amorphous Hf88Si12 oxide was studied in r²SCAN+rVV10 (remark: a learned potential made the glass), where its vibrational entropy at 300 K equals 2.35 k_B per atom and its zero-point energy equals 72.1 meV/atom.

Within r²SCAN+rVV10, amorphous Si68P17Al15 oxide (remark: a learned potential made the glass; the cells have voids) is found to have a vibrational entropy at 300 K of 1.71 k_B per atom and a zero-point energy of 104 meV/atom.

Within r²SCAN+rVV10, Si23As26Te51 glass (at.%) (remark: a learned potential made the glass) is found to have a vibrational entropy at 300 K of 4.90 k_B per atom and a zero-point energy of 29.7 meV/atom.

Within r²SCAN, non-crystalline Fe77Si7B16 (at.%) (remark: a learned potential made the glass) is found to have a vibrational entropy at 300 K of 3.02 k_B per atom and a zero-point energy of 48.2 meV/atom.

Within r²SCAN+rVV10, In2O3–SiO2–GeO2 glass (56.2 mol% In2O3, 34.4 mol% SiO2, 9.4 mol% GeO2) (remark: a learned potential made the glass) is found to have a vibrational entropy at 300 K of 2.43 k_B per atom and a zero-point energy of 72.1 meV/atom.

Within r²SCAN+rVV10, In6As10Te76Se8 glass (at.%) (remark: a learned potential made the glass) is found to have a vibrational entropy at 300 K of 6.03 k_B per atom and a zero-point energy of 17.8 meV/atom.

Within r²SCAN+rVV10, In2O3-ZnO-SnO2 glass (molar ratio 22:43.9:34.1) (remark: a learned potential made the glass) is found to have a vibrational entropy at 300 K of 2.66 k_B per atom and a zero-point energy of 61.9 meV/atom.

Within r²SCAN, amorphous Zr78Nb22 (remark: a learned potential made the glass) is found to have a vibrational entropy at 300 K of 4.82 k_B per atom and a zero-point energy of 23.9 meV/atom.